r2SCAN run on BaAg2MoS4 (I222) (remark: not the ground state) finished: average volume per atom = 24 Å³/atom
PBEsol run on orthorhombic Cu1 Pd1 S2 (Pmna, no. 53), temperature: 300 finished: relative contribution of four-phonon processes to the scattering of heat-carrying modes at 300 K, from the Boltzmann transport equation with the PBEsol functional = 14.4 %, MFP above which phonons contribute half of κ_L at 300 K from the Boltzmann transport equation with PBEsol = 49.0 nm
r2SCAN+rVV10 run on tetragonal RbN3 (100) with a hexagonal ZnS (10-10) overlayer finished: work of interfacial separation = 0.476 J m⁻², shortest nearest-neighbor distance across the interface = 2.03 angstrom, interface dipole Δ = 1.25 eV
r2SCAN+rVV10 run on monoclinic Cl6 Gd1 Tb1 (C2, no. 5) finished: electron effective mass for density of states calculations = 30 mₑ, electron effective density of states (Nc) at 300 K = 4.1e+21 per cm³, energy separation to the next conduction band of the same spin = 0.04 eV, energy separation to the opposite-spin conduction band minimum = 0.72 eV, effective mass (holes) = 1.7 mₑ, hole eff. mass (in-plane) = 3.8 mₑ
r2SCAN run on AgCuAl2S4 (I-42m) finished: m_h (∥ ab) = 1.6 mₑ, m_h* along c = 1.2 mₑ
r2SCAN with HSE06 band edges run on C-type lanthanum sesquioxide, O self-interstitial, growth conditions most conducive to defect formation finished: defect formation energy at mid-gap = -0.50 eV
r2SCAN run on tetragonal ordered Y2Mg0.5Zn2.5 (P4/mmm, no. 123) finished: interband imaginary permittivity ε″ at 3 eV = 13, interband imaginary permittivity ε″ at 5 eV = 5.0
r2SCAN run on rhombohedral Ir1 La1 O6 Sr2 (R-3, no. 148) finished: plasma frequency ω_p = 0.65 eV, Fermi velocity v_F (rms) = 1.20 ×10⁵ m/s, ρλ = 158 ×10⁻¹⁶ Ω m², ω_p,min = 0.59 eV, maximum plasma frequency = 0.75 eV, ρλ along the most favorable axis = 121 ×10⁻¹⁶ Ω m²
r2SCAN run on tetragonal Ga1 Ti5 Zn2 (I4/mmm, no. 139) finished: G-modulus = 65 GPa, Young modulus = 164 GPa
r2SCAN run on Zr0.75Cr0.25O2 (P21/c, no. 14), random alloy finished: mass per unit volume = 5.65 g/cc
r2SCAN run on hexagonal Bi2 Zn1 Zr6 (P-62m, no. 189) finished: elastic stiffness C11 = 191 GPa, elastic stiffness C12 = 78.3 GPa, elastic stiffness C13 = 72.4 GPa, elastic stiffness C33 = 149 GPa, elastic stiffness C44 = 68.1 GPa
r2SCAN run on monoclinic F6 Ru1 Tl2 (C2/m, no. 12) finished: theoretical E_g (direct) = 0.72 eV, theoretical band gap with SOC = 0.64 eV
r2SCAN run on ZrTi3Mo6Cr2 (R3m) (remark: without LO-TO splitting) finished: highest phonon wavenumber at q = 0 (without LO–TO splitting) = 359 1/cm
r2SCAN+rVV10 run on La4AuPTe2 (P2/m) finished: unscreened free-carrier plasma energy ħω_p = 2.14 eV, lowest bare plasma energy over all polarisations = 1.91 eV, ħω of the lowest plasmon = 10.92 eV, α_s (opaque sample) = 62 %, luminous transmittance T_lum for a 10 nm thin film = 63 %, spectral width of the indefinite-permittivity range = 0.00 eV
PBEsol run on rhombohedral F6 Mg1 Mo1 (R-3, no. 148), neutral vacancy on the Mg sublattice, calculated in a cell of 32 atoms (remark: doubtful) finished: electronic density of states near the Fermi level (within about 0.4 eV) = 0.427 states/eV per atom, spin polarization near the Fermi level = 94.99 %, net spin magnetization integrated over the cell = 6 μB, largest local spin magnetic moment μ_spin = 1.280 μB
PBEsol run on Cu4ZnGe (P-1) (remark: doubtful: it relaxed to a cell whose proportions differ from the given one's by over 8%) finished: electronic density of states near the Fermi level (within about 0.2 eV) = 0.269 states/eV per atom
G0W0 with spin-orbit coupling run on triclinic Cs1 S2 Se1 Sn1 (P-1, no. 2) finished: theoretical energy gap = 2.9 eV
r2SCAN run on orthorhombic Ir1 La1 Se3 (Pnma, no. 62) finished: hole effective mass along the b axis = 0.60 mₑ, m_h* along c = 1.4 mₑ, effective hole mass parallel to a = 1.6 mₑ
r2SCAN run on LiCeCuCl6 (P-1) finished: magnetization M = 0.0 Bohr magnetons per atom
r2SCAN with HSE06 band edges run on orthorhombic antimony sesquioxide (Pccn, no. 56), Sn substituting for Sb finished: acceptor level (1−/0) above E_v = 1.00 eV, acceptor level (1−/0) below E_c = 2.20 eV
HISS+SOC run on BaCa3Ge2 (Pmc21), (110) surface, 8.6 Å film finished: surface ionization potential = 2.5 eV
r2SCAN+U run on rhombohedral Ge1 Ni1 O3 (R-3, no. 148), at T = 300 K finished: lattice thermal conductivity κ_L of an individual 100 nm crystallite along the a axis = 10 W/mK, lattice contribution to the thermal conductivity along b within one grain of size 100 nm = 10 W/mK, lattice thermal conductivity along the c axis within a single 100 nm grain = 8.7 W/mK
r2SCAN+U run on monoclinic Mg2 O8 V3 (C2/m, no. 12) finished: theoretical E_g (direct) = 0.98 eV
r2SCAN run on α-spodumene (LiAlSi2O6) finished: formation energy per atom = -3.0 eV per atom [observed: formation enthalpy = -3047 kJ/mol, or -3.1576 eV/atom (α-spodumene, 298 K)]